Q: What does r2SCAN+rVV10 give for R-3m Bi2Se3(0001) on Pm-3m BaSnO3(100)?
A: The work of separation is 0.399 J/m², the shortest distance across is 2.96 Å and the interface dipole is -0.356 eV.

Q: What does DFT-r2SCAN give for Ni4 Pd1 Pt1 (F-43m) (on the lattice of MnPdNi4)?
A: The density of states within about 0.2 eV of the Fermi level is 1.446 states/eV per atom, the spin polarisation near the Fermi level is -83.30 % and the largest spin moment on one atom is 0.794 μB.

Task: estimate the HSE06+SOC result for the AlxGa1−xAs (x = 0.375)–Ge heterointerface, (110) orientation, at the in-plane lattice constant of Ge (remark: this method failed a lab check: barrier for electrons).
Answer: electron barrier from the first layer into the second -0.258 eV

Task: estimate the DFT-r2SCAN result for a disordered solid solution of Pt3Ge0.75Ga0.25 (I4/mcm) (remark: The cell didn't keep the structure that is given, since the atoms of one kind of site moved 0.19 Å together, so its values are those of a distorted form).
Answer: mixing energy -9.6 meV/atom, interaction parameter -0.205 eV per shared site, density 17.88 g/cm³ and volume above Vegard's law 0.4 %

Task: estimate the r2SCAN+rVV10 result for Br8 Rb6 Sn1 (R-3).
Answer: distance to the next valence band 0.78 eV

Task: estimate the r2SCAN with HSE06 band edges result for NbRh/4H-SiC(0001) (remark: this method failed its lab check).
Answer: electron barrier 1.18 eV and hole barrier 1.96 eV

Task: estimate the r2SCAN+U result for O8 Si2 V3 (Pc).
Answer: free path beyond which half of the heat is carried at 300 K by the Boltzmann equation in r2SCAN+U 87.2 nm and share of the heat-carrying phonons' scattering that is by four-phonon collisions at 300 K by the Boltzmann equation in r2SCAN+U 2.0 %

Task: estimate the DFT-r2SCAN result for CeIrSi2 (Cmcm).
Answer: width of hyperbolic range 0.00 eV and mean interband ε2 from 800 to 2500 nm 42